Computed values

Task: estimate the r2SCAN shifted to the HSE06 gap result for 6H-ZnS.
Answer: E_onset (direct absorption, α = 1/μm) 3.43 eV, computed absorption threshold measured from the band-gap energy 0.03 eV, E_onset (direct absorption, α = 10/μm) 4.63 eV, direct contribution to the absorption coefficient at 589 nm 0.00 per μm and maximum theoretical PV efficiency for a 0.5-micrometer-thick absorber (direct absorption only) 1.5 %

Task: estimate the r2SCAN+rVV10 shifted to the HSE06 gap result for YHBrCl (R3m).
Answer: E_onset (direct absorption, α = 1/μm) 5.00 eV, computed absorption threshold measured from the band-gap energy 0.01 eV, E_onset (direct absorption, α = 10/μm) 5.12 eV, direct contribution to the absorption coefficient at 589 nm 0.00 per μm and maximum theoretical PV efficiency for a 0.5-micrometer-thick absorber (direct absorption only) 0.0 %

Q: What does r2SCAN shifted to the HSE06 gap + spin-orbit coupling give for RbBi(SeO4)2 (P-3)?
A: The E_onset (direct absorption, α = 1/μm) is 4.45 eV, the computed absorption threshold measured from the band-gap energy is 0.06 eV, the E_onset (direct absorption, α = 10/μm) is 4.54 eV, the direct contribution to the absorption coefficient at 589 nm is 0.00 per μm and the maximum theoretical PV efficiency for a 0.5-micrometer-thick absorber (direct absorption only) is 0.0 %.

Task: estimate the r2SCAN shifted to the HSE06 gap result for yavapaiite-type BaGe(PO4)2.
Answer: E_onset (direct absorption, α = 1/μm) 7.20 eV, computed absorption threshold measured from the band-gap energy 0.66 eV, E_onset (direct absorption, α = 10/μm) 7.68 eV, direct contribution to the absorption coefficient at 589 nm 0.00 per μm and maximum theoretical PV efficiency for a 0.5-micrometer-thick absorber (direct absorption only) 0.0 %

Task: estimate the r2SCAN+rVV10 shifted to the HSE06 gap result for Rb2ScInTe4 (I-42m).
Answer: E_onset (direct absorption, α = 1/μm) 2.88 eV, computed absorption threshold measured from the band-gap energy 0.17 eV, E_onset (direct absorption, α = 10/μm) 2.99 eV, direct contribution to the absorption coefficient at 589 nm 0.00 per μm and maximum theoretical PV efficiency for a 0.5-micrometer-thick absorber (direct absorption only) 5.7 %

Q: What does r2SCAN+rVV10 shifted to the HSE06 gap give for C17H40N8O10 (C2)?
A: The E_onset (direct absorption, α = 1/μm) is 6.58 eV, the computed absorption threshold measured from the band-gap energy is 0.29 eV, the E_onset (direct absorption, α = 10/μm) is 7.08 eV, the direct contribution to the absorption coefficient at 589 nm is 0.00 per μm and the maximum theoretical PV efficiency for a 0.5-micrometer-thick absorber (direct absorption only) is 0.0 %.

Q: What does r2SCAN shifted to the HSE06 gap give for phenakite-type LiZnAsO4?
A: The E_onset (direct absorption, α = 1/μm) is 5.48 eV, the computed absorption threshold measured from the band-gap energy is 0.29 eV, the E_onset (direct absorption, α = 10/μm) is 6.02 eV, the direct contribution to the absorption coefficient at 589 nm is 0.00 per μm and the maximum theoretical PV efficiency for a 0.5-micrometer-thick absorber (direct absorption only) is 0.0 %.

Q: What does r2SCAN+U shifted to the HSE06 gap give for K2NaVOF5 (I4mm)?
A: The E_onset (direct absorption, α = 1/μm) is 6.52 eV, the computed absorption threshold measured from the band-gap energy is 2.34 eV, the E_onset (direct absorption, α = 10/μm) is 6.56 eV, the direct contribution to the absorption coefficient at 589 nm is 0.00 per μm and the maximum theoretical PV efficiency for a 0.5-micrometer-thick absorber (direct absorption only) is 0.0 %.

Q: What does r2SCAN+rVV10 shifted to the HSE06 gap give for CeMgCl6 (C2/m)?
A: The E_onset (direct absorption, α = 1/μm) is 2.94 eV, the computed absorption threshold measured from the band-gap energy is 0.16 eV, the E_onset (direct absorption, α = 10/μm) is 3.12 eV, the direct contribution to the absorption coefficient at 589 nm is 0.00 per μm and the maximum theoretical PV efficiency for a 0.5-micrometer-thick absorber (direct absorption only) is 5.2 %.

Task: estimate the r2SCAN+rVV10 shifted to the HSE06 gap result for Al(SH)S (Cmc21).
Answer: E_onset (direct absorption, α = 1/μm) 4.43 eV, computed absorption threshold measured from the band-gap energy 1.60 eV, E_onset (direct absorption, α = 10/μm) 5.43 eV, direct contribution to the absorption coefficient at 589 nm 0.00 per μm and maximum theoretical PV efficiency for a 0.5-micrometer-thick absorber (direct absorption only) 0.1 %

Task: estimate the r2SCAN shifted to the HSE06 gap result for CaMg2WO6 (R3).
Answer: E_onset (direct absorption, α = 1/μm) 4.95 eV, computed absorption threshold measured from the band-gap energy 0.02 eV, E_onset (direct absorption, α = 10/μm) 4.99 eV, direct contribution to the absorption coefficient at 589 nm 0.00 per μm and maximum theoretical PV efficiency for a 0.5-micrometer-thick absorber (direct absorption only) 0.0 %

Task: estimate the r2SCAN shifted to the HSE06 gap + spin-orbit coupling result for BaPbBr4 (P4/mmm).
Answer: E_onset (direct absorption, α = 1/μm) 3.25 eV, computed absorption threshold measured from the band-gap energy 0.15 eV, E_onset (direct absorption, α = 10/μm) 3.83 eV, direct contribution to the absorption coefficient at 589 nm 0.00 per μm and maximum theoretical PV efficiency for a 0.5-micrometer-thick absorber (direct absorption only) 2.5 %

Q: What does r2SCAN shifted to the HSE06 gap give for Mg(HF2)2 (Fddd)?
A: The E_onset (direct absorption, α = 1/μm) is 10.12 eV, the computed absorption threshold measured from the band-gap energy is 0.21 eV, the E_onset (direct absorption, α = 10/μm) is 10.73 eV, the direct contribution to the absorption coefficient at 589 nm is 0.00 per μm and the maximum theoretical PV efficiency for a 0.5-micrometer-thick absorber (direct absorption only) is 0.0 %.

Q: What does r2SCAN shifted to the HSE06 gap give for Li3AuS2 (Ibam)?
A: The E_onset (direct absorption, α = 1/μm) is 3.37 eV, the computed absorption threshold measured from the band-gap energy is 0.57 eV, the E_onset (direct absorption, α = 10/μm) is 3.83 eV, the direct contribution to the absorption coefficient at 589 nm is 0.00 per μm and the maximum theoretical PV efficiency for a 0.5-micrometer-thick absorber (direct absorption only) is 2.3 %.

Q: What does r2SCAN+rVV10 shifted to the HSE06 gap give for C10H13N3O6 (P1)?
A: The E_onset (direct absorption, α = 1/μm) is 4.06 eV, the computed absorption threshold measured from the band-gap energy is 0.13 eV, the E_onset (direct absorption, α = 10/μm) is 4.38 eV, the direct contribution to the absorption coefficient at 589 nm is 0.00 per μm and the maximum theoretical PV efficiency for a 0.5-micrometer-thick absorber (direct absorption only) is 0.0 %.

Task: estimate the r2SCAN+rVV10 shifted to the HSE06 gap result for CHLiO2 (C2/c).
Answer: E_onset (direct absorption, α = 1/μm) 7.02 eV, computed absorption threshold measured from the band-gap energy 0.14 eV, E_onset (direct absorption, α = 10/μm) 7.20 eV, direct contribution to the absorption coefficient at 589 nm 0.00 per μm and maximum theoretical PV efficiency for a 0.5-micrometer-thick absorber (direct absorption only) 0.0 %